Computed values

r²SCAN gives ThSi (space group Pnma) a compression modulus of 98 GPa.

HISS gives Hf2VMo2 (space group R-3m) a frequency of the lowest Γ-point optical mode (negative values denote imaginary frequencies) of 117.4 cm⁻¹.

HSE06 predicts that As on Si's site next to interstitial F in α-quartz SiO2 (space group P3221) (remark: the host may rearrange around As_Si–F_i(-2); F_i can rearrange into a lower defect) has a complex binding energy (positive if bound) for As_Si′ + F_i′ ⇌ (As_Si-F_i)′′ of -0.47 eV.

r²SCAN predicts that BaSr2 (space group Cmcm) (remark: metallic, and in good metals electrons carry most of the heat) has a bulk modulus divided by modulus of rigidity of 1.56, a longitudinal sound velocity of 2.63 km s⁻¹, a transverse acoustic velocity of 1.55 km s⁻¹, an average elastic wave velocity vm of 1.72 km s⁻¹, a Debye temperature of 131 K and a minimum phonon thermal conductivity of 0.21 W/mK.

r²SCAN gives ThCu3Al2 (space group Cmmm) an unscreened Drude plasma energy of 4.27 eV, a minimum Drude plasma frequency over polarization directions of 4.04 eV, a first (lowest) plasmon energy of 14.95 eV, a localised surface plasmon Q factor (−ε1/ε2) for 633 nm light of 0.08, a solar absorptance αs (opaque) of 39 % and a T_vis of a 10 nm film of 18 %.

r²SCAN gives Cu2MnCr3S8 (space group Pmna) a fractional change in magnetic moment per fractional change in volume of 0.71 and a B of 96.0 GPa.

r²SCAN gives LaPd2AsP (space group P4/nmm) an ε″ (interband, 3 eV) of 11 and an ε″ (interband, 5 eV) of 7.6.

r²SCAN predicts that La2Co2Al (space group C2/c) has a mean atomic volume of 20.9 Å³ per atom.

r²SCAN predicts that Pt2ZnAl3 (space group Pmc2_1) has a lightness (L*) of 73, an a* of 3, a CIELAB b* of -3 and a C* of 5.

HSE06 predicts that neutral antisite Al on the Ge sublattice (site 2 of 5) in Zr4AlGe7 (space group C2) (48-atom supercell, elemental reference states) (remark: doubtful: it includes the strain energy of another functional's geometry) has an energy of formation of -0.10 eV.

r²SCAN shifted to the HSE06 gap gives BaInOsO6 (space group P312) a long-wavelength refractive index of 2.41, a high-frequency dielectric constant ε∞ of 5.83, a RI at 589 nm of 2.14, a double refraction at long wavelengths of 0.275, a birefringence at 589 nm of 0.552 and a photon energy at which the direct absorption coefficient reaches 1 μm⁻¹ of 1.49 eV.

r²SCAN gives CdZn4Se4S (space group Imm2) a percentage change in lattice constant a for a volume change of 1% of 0.35, a percent change in lattice parameter b per 1% change in volume of 0.34 and a Δc/c0 in percent at a ΔV/V0 of 1% of 0.32.

r²SCAN predicts that TiRu4Sn3 (space group I4/mmm) has a per-atom electron population of the occupied Ti(3d) states of 2.7, a centroid of the occupied Ti 3d PDOS (EF = 0) of -2.93 eV, a per-atom electron population of the occupied Ru(4d) states of 7.6, a centroid of the occupied Ru 4d PDOS (EF = 0) of -2.95 eV, a per-atom electron population of the occupied Sn(5s) states of 1.2 and a centroid of the occupied Sn 5s PDOS (EF = 0) of -9.28 eV.

HSE06 + SOC predicts that conduction electrons in KAlH4P4O14 (space group P-1) has a (PF/τ)_max (300 K) of 3.0 ×10¹⁰ W/(m K² s), a (PF/τ)_max (600 K) of 8.4 ×10¹⁰ W/(m K² s) and a (PF/τ)_max (900 K) of 15 ×10¹⁰ W/(m K² s).

r²SCAN+rVV10 gives CrGeTe3(0001) (R-3) on RbHoS2(0001) (R-3m) a work of separation of 0.306 J m-2, a shortest nearest-neighbour distance across the interface of 3.75 angstrom and an interface dipole barrier of 2.90 eV.

LDA gives BaPtSn (space group P-6m2) a formation energy from the elements of -0.77 eV atom⁻¹.

r²SCAN shifted to the HSE06 gap gives La4O4Te3 (space group Amm2) a photon energy at which the direct absorption coefficient reaches 10 μm⁻¹ of 1.61 eV and a limiting efficiency of a 0.5-micrometre-thick solar cell based on the direct absorption spectrum of 29.6 %.

r²SCAN gives Sr2ScGaS5 (space group Cmc2_1) a compression modulus of 52 GPa.

r²SCAN gives Hf6Ga2C (space group P4/mmm) (lattice parameters set to Ti6Ga2C values) a frequency of the lowest Γ-point optical mode (negative values denote imaginary frequencies) of 99.69 cm⁻¹.

r²SCAN gives Y3Bi5O12 (space group I-43m) (T/K = 300) a cutoff frequency for 50% of the phonon heat transport of 33 cm⁻¹ and a cutoff frequency for 90% of the phonon heat transport of 166 cm⁻¹.

r²SCAN+rVV10 gives I-42d ZnGeP2(101) on I-42d ZnSiAs2(101), fit 2 a work of separation of 1.99 J m-2, a smallest atom-to-atom distance between the two slabs of 2.27 angstrom and an interface dipole potential step of 0.10 eV.

r²SCAN gives HoPd2Si (space group Pnma) a mass per unit volume of 9.75 g/cc, an energy relative to competing phases of -6 meV/atom and a total density of states (TDOS) at EF of 0.33 per eV per atom.

r²SCAN gives Sc2NiIrAl4 (space group Amm2) a worst-axis resistivity scaling figure of merit ρ0 × λ of 19.3 ×10⁻¹⁶ Ω m².

r²SCAN gives Sc4Fe7Ge6 (space group Im-3m) an unsigned quadrupole coupling constant (QCC) of Ge of 22.4 MHz and a highest pure quadrupole resonance frequency of germanium of 3.73 MHz.